## Al5 P3 Se3 [No. 25]
MACE-MPA-0 (machine-learned potential) results
shear modulus (VRH average): 31.16 GPa
isotropic Young's modulus in the Voigt–Reuss–Hill (VRH) scheme: 79.25 GPa
maximum zone-centre vibrational frequency of the computational cell: 433.0 cm⁻¹
ν (Hill average): 0.272
longitudinal wave speed c$_{L}$ in a polycrystal: 5.686 km/s
aggregate shear-wave velocity V$_{S}$: 3.185 km/s